According to r2SCAN meta-GGA, monoclinic Cl$_2$Eu$_2$H$_4$Zn (#5) has a D$_{calc}$ of 5.08 g/cc, a signed distance to the hull of all other phases (positive above) of 41 meV/atom and an E$_{coh}$ of 3.12 eV atom⁻¹. At the r2SCAN meta-GGA level, hexagonal AlRe$_2$W (#194) shows a net magnetization of 0.00 μB/atom.